| crystal | space group | system | functional | result |
|---|---|---|---|---|
| ScV4C4H | I4/m | (310) surface | r2SCAN | surface energy 1.62 J/m2 |
| BaY2O3 | C2/m | - | PBEsol | mean distance from the Y site to its 6 nearest neighbours 2.364 Å |
| Au1 Ba4 Pd3 | Pmm2 | - | r2SCAN | electrons per atom (filled shells, Ba 5p) 6.0; band centre from the Fermi level (filled shells, Ba 5p) -14.08 eV; electrons per atom (filled shells, Pd 4d) 9.7; band centre from the Fermi level (filled shells, Pd 4d) -2.55 eV; electrons per atom (filled shells, Au 5d) 9.8; band centre from the Fermi level (filled shells, Au 5d) -4.82 eV |
| Ge1 In1 S1 | P-3m1 | - | TASK | calculated band gap 1.50 eV |
| As2 S3 Si3 | P4_2/mnm | - | r²SCAN+rVV10 | volume 29.9 Å³/atom |
| Cr1 Ge1 O5 | Pc | - | r²SCAN+rVV10 | volume 10.0 Å³/atom |
| Al7 As3 P2 Sb2 | R3m | -3% (10-10) biaxial strain | PBEsol | lowest optical phonon at the zone centre (negative if imaginary) 30.28 cm⁻¹ |
| Fr2Cd2Te3 | C2/m | - | r²SCAN+rVV10 | electron density of states mass 0.92 m_e; effective density of conduction states at 300 K 2.2e+19 per cm³; distance to the next conduction band 0.67 eV; hole mass 1.1 m_e; hole density of states mass 2.7 m_e; effective density of valence states at 300 K 1.1e+20 per cm³ |